DFT results

Q: What does HSE06 give for the (100) surface of CaCo2B2N [I4/mmm] (3.4 Å film) (remark: doubtful: it includes the strain energy of another functional's geometry)?
A: The surface energy is 1.50 J/m2.

Q: What does r2SCAN+rVV10 give for the (11-20) surface of In13P11S3 [P3]?
A: The surface energy is 0.73 J/m2.

Q: What does BEEF-vdW give for the (112̄0) SrNbO₃ surface [No. 167] (d_slab = 11.4 Å) (remark: doubtful: it includes the strain energy of another functional's geometry)?
A: The surface energy is 1.28 J/m2.

Task: estimate the r²SCAN result for the (112̄0) LaRu surface [No. 194] (d_slab = 4.9 Å).
Answer: surface energy 1.00 J/m2

Q: What does HSE06 give for the (0 1 0) Hf₂TiMoN₂ surface [No. 38] (d_slab = 3.7 Å) (remark: doubtful: it includes the strain energy of another functional's geometry)?
A: The surface energy is 2.73 J/m2.

Q: What does r2SCAN+rVV10 give for the (100) surface of CoTe2 [Pa-3]?
A: The surface energy is 0.62 J/m2.

Task: estimate the r²SCAN result for the (0001) discandium carbide surface [No. 164].
Answer: surface energy 0.97 J/m2

Task: estimate the r²SCAN result for the (1 1 2) Ti₅Rh₆Al surface [No. 71].
Answer: surface energy 2.18 J/m2

Q: What does r²SCAN give for the (010) surface of Ca2Nb2O7 [Cmcm] (remark: perhaps lowered by a distortion)?
A: The surface energy is 0.80 J/m2.

Q: What does r²SCAN give for the (213̄0) germanium nitride surface [No. 159] (remark: may be polar)?
A: The surface energy is 2.17 J/m2.

Q: What does r²SCAN give for the (100) surface of MgTl2SiSe4 [I-42m] (7.9 Å film)?
A: The surface energy is 0.19 J/m2.

Task: estimate the r²SCAN result for the (112̄1) Sr₂ZnSbP surface [No. 187].
Answer: surface energy 0.21 J/m2

Task: estimate the r²SCAN result for the (0 0 1) YTa₂O₅N surface [No. 4] (remark: may be polar).
Answer: surface energy 1.52 J/m2

Task: estimate the r²SCAN result for the (1 1 1) Ag₄(SO₄)Se surface [No. 198] (remark: may be polar).
Answer: surface energy 0.46 J/m2

Q: What does r²SCAN give for the (1 0 2) HfZrSb surface [No. 62]?
A: The surface energy is 1.60 J/m2.

Task: estimate the r2SCAN+rVV10 result for the (112̄0) GaAl₃Te₅ surface [No. 155] (remark: may be polar).
Answer: surface energy 0.35 J/m2

Task: estimate the r2SCAN+rVV10 result for the (2 1 1) Al₂SiTe surface [No. 122].
Answer: surface energy 0.90 J/m2

Q: What does r2SCAN+rVV10 give for the (1 0 1) Ba₄P₂O surface [No. 139] (terminated by a half layer of BaO, with Ba beneath)?
A: The surface energy is 0.55 J/m2.

Task: estimate the r²SCAN result for the (3 1 0) zirconium silicate surface [No. 141].
Answer: surface energy 1.30 J/m2

Q: What does r²SCAN give for the (20-21) surface of BeMoN2 [P63mc] (remark: may be polar)?
A: The surface energy is 2.54 J/m2.

Task: estimate the r²SCAN result for the (01-12) surface of Na11LiAl4F24 [R-3].
Answer: surface energy 0.59 J/m2

Task: estimate the r2SCAN+U result for the (1 0 1̄) BaMn₂O(PO₄)₂ surface [No. 5] (O-terminated, with O and O beneath).
Answer: surface energy 0.47 J/m2

Q: What does LDA give for the (0001) bismuth sulfide surface [No. 167] (d_slab = 9.3 Å)?
A: The surface energy is 0.47 J/m2.

Q: What does r2SCAN+rVV10 give for the (0 2 1) PaOI₃ surface [No. 63]?
A: The surface energy is 0.15 J/m2.